Simulation summary

crystal & space group & functional & result \\
\hline
YCuMgTe3 & P21/m & HSE06 + spin-orbit coupling & undoped Seebeck coefficient α at 600 K (scattering rate ∝ DOS) -104 uV/K; undoped Seebeck coefficient α at 900 K (scattering rate ∝ DOS) -106 uV/K \\
monoclinic CsAsIF$_3$ & C2/m & r²SCAN shifted to the HSE06 gap & RI (long-wavelength limit) 1.78; electronic dielectric constant 3.17; n at 589 nm 1.83; long-wavelength refractive-index anisotropy 0.137; birefringence (λ = 589 nm) 0.167; Abbe no. 20 \\